Simulation summary

| Formula | Symmetry | Case | Functional | Remark | Result |
|---|---|---|---|---|---|
| Pd<sub>5</sub>Se | No. 12 | (100) face, slab thickness = 7.7 Å | PBEsol | - | density of states within about 0.2 eV of the Fermi level 0.892 states/eV per atom |
| Ge<sub>2</sub>TeS<sub>3</sub> | No. 5 | - | AM05 | - | onset of strong absorption (10 per μm) 2.125 eV; reflectance at 589 nm 32.20 %; refractive index at 589 nm 3.570; extinction coefficient at 589 nm 0.420; refractive index at 193 nm 1.867; extinction coefficient at 193 nm 1.867 |
| Ir2Ga5 | C2/c | -2% uniaxial strain along [010] | r2SCAN | - | longest distance from Ga to its first shell of neighbours 3.048 Å; mean transverse strain 0.500 % |
| CaMg<sub>2</sub>As<sub>2</sub>(10-11) (P-3m1) deposited on Ba<sub>2</sub>CaWO<sub>6</sub>(001) (I4/m) | - | - | r2SCAN+rVV10 | - | work of separation 1.10 J/m²; shortest distance across 1.95 Å; interface dipole 1.93 eV |
| Sr<sub>5</sub>Au<sub>2</sub>O<sub>8</sub> | No. 139 | at T = 600 K | r2SCAN | - | frequency below which heat is carried (50%) 52 cm-1; frequency below which heat is carried (90%) 261 cm-1 |
| Au<sub>4</sub>SnSb | No. 12 | - | r2SCAN | - | permittivity at 633 nm (ε1) -24; permittivity at 633 nm (ε2) 20 |
| AcCuTeO<sub>6</sub> | No. 149 | - | r2SCAN | - | largest spin moment on one atom 1.030 μB |
| C<sub>6</sub>H<sub>4</sub>O<sub>4</sub>N<sub>2</sub>·H<sub>2</sub>O | No. 2 | - | DD-RSH-CAM | - | theoretical excess of the least direct gap over the band gap by DD-RSH-CAM 0.03 eV |
| MgTaPt2 | Fm-3m | - | MACE-MPA-0 (machine-learned potential) | - | elastic constant C11 129.8 GPa; elastic constant C12 184.0 GPa; elastic constant C44 36.06 GPa |
| Sc<sub>8</sub>Fe<sub>3</sub>Ru<sub>4</sub> | No. 221 | - | PBEsol | - | bulk modulus 122 GPa |
| CdMo6S8 | R-3 | - | r2SCAN | metallic, and in good metals electrons carry most of the heat | bulk over shear modulus 3.30; longitudinal sound speed 4.17 km/s; transverse sound speed 1.94 km/s; mean sound speed 2.18 km/s; Debye temperature 245 K; minimum lattice thermal conductivity 0.64 W/(m K) |
| Sb<sub>5</sub>Se<sub>8</sub> | No. 216 | - | r2SCAN+rVV10 | - | states at the Fermi level 0.43 per eV per atom |
| SrMg<sub>30</sub>ZnO<sub>32</sub> | No. 123 | - | r2SCAN shifted to the HSE06 gap | - | onset of direct absorption at 1 per μm 6.45 eV; theoretical onset above band gap 0.78 eV; onset of direct absorption at 10 per μm 6.94 eV; direct absorption at 589 nm 0.00 per μm; efficiency of an ideal solar cell 0.5 μm thick by direct absorption 0.0 % |
| CuAu-ordered copper indium telluride | - | - | r2SCAN+rVV10 | - | mean phonon frequency (Cu) 122 cm-1; mean phonon frequency (In) 116 cm-1; mean phonon frequency (Te) 115 cm-1 |
| PrAuGa<sub>3</sub> | No. 107 | - | r2SCAN+rVV10 | - | shear modulus 40 GPa; Young's modulus 105 GPa |
| TaNbVMo | No. 44 | - | r2SCAN | - | shear modulus 53.2 GPa; Young's modulus 146 GPa; Poisson ratio 0.37; density 10.7 g/cm³; hydrostatic bulk modulus 191 GPa; universal anisotropy index 1.3 |